DFT results

Crystal  Symmetry  Case  Theory  Remark  κ_L along a in a single 100 nm grain [W/mK]  κ_L along b in a single 100 nm grain [W/mK]  c-axis κ_ph within one 100 nm crystallite [W/mK]
ScGa2AlO6  C2/c  at 300 K  r2SCAN  -  5.4  5.9  8.6
cobalt tantalum telluride (CoTaTe2)  P3m1  at 300 K  r²SCAN+rVV10  -  11  11  0.73
Cu2Ge2AsP3  C2  at 600 K  r2SCAN  metallic, and in good metals electrons carry most of the heat; the lattice part leaves out scattering by electrons, so may be too high  4.4  3.3  4.1
NiSiTe  Pca21  at 600 K  r2SCAN  metallic, and in good metals electrons carry most of the heat; the lattice part leaves out scattering by electrons, so may be too high  3.1  2.2  3.7
ZnGa2Se4  P-42m  at 300 K  r2SCAN  -  6.0  6.0  4.1
MgFeP2O7  P-1  at 300 K  r²SCAN+U  -  4.6  3.1  3.6
Pr3Si2O8Cl  C2/c  at 300 K  r2SCAN  -  1.4  1.4  1.8
MnPS3  P-31m  at 600 K  r²SCAN+rVV10  -  2.4  2.4  0.57
calcium bismuth scandium oxide (Ca2BiScO6)  P21/c  at 300 K  r2SCAN  -  2.9  2.8  3.0
LaScTe3  Pnma  at 600 K  r²SCAN+rVV10  -  0.74  0.59  0.49
potassium zirconium iridium oxide (K3ZrIr2O9)  P63/mmc  at 300 K  r2SCAN  -  2.7  2.7  3.2
manganese rhodium titanium sulfide (MnRhTiS4)  Cm  at 300 K  r2SCAN  metallic, and in good metals electrons carry most of the heat; the lattice part leaves out scattering by electrons, so may be too high  1.3  2.5  1.6
indium niobium oxide (InNbO4)  C2/m  at 600 K  r2SCAN  -  2.1  4.1  2.1
cesium silver fluoride (CsAgF3)  I4/mcm  at 300 K  r2SCAN  -  1.1  1.1  2.3
BaGeTeO6  P-31c  at 600 K  r2SCAN  -  4.2  4.2  1.7
barium zinc antimonide (Ba2ZnSb2)  Ibam  at 300 K  r²SCAN+rVV10  -  1.2  0.98  1.5